DFT results

| formula | lab value | method | remark | result |
|---|---|---|---|---|
| Cs2PtC2(10-10) deposited on tantalum(V) nitride (110) | - | r2SCAN+rVV10 with HSE06 band edges | - | valence band discontinuity ΔEv (positive if higher in Cs2PtC2) 2.26 eV; conduction band discontinuity ΔEc (positive if higher in Cs2PtC2) 1.54 eV |
| germanium(111) deposited on rhombohedral alumina(0001) | the interface of Ge with Al2O3: conduction band offset = 2.1 eV (Al2O3's edge is the higher, film, oxide grown by ALD, internal photoemission) | r2SCAN+rVV10 with HSE06 band edges | - | valence band discontinuity ΔEv (positive if higher in Ge) 3.88 eV; conduction band discontinuity ΔEc (positive if higher in Ge) -3.64 eV |
| hafnium trisulfide (001) deposited on silicon carbide (110) (F-43m) | - | r2SCAN+rVV10 with HSE06 band edges | - | valence band discontinuity ΔEv (positive if higher in HfS3) 0.226 eV; conduction band discontinuity ΔEc (positive if higher in HfS3) -0.0602 eV |
| KHoS2(0001) deposited on silver copper sulfide (100) | - | r2SCAN+rVV10 with HSE06 band edges | 4f levels left out | valence band discontinuity ΔEv (positive if higher in KHoS2) -0.129 eV; conduction band discontinuity ΔEc (positive if higher in KHoS2) 1.92 eV |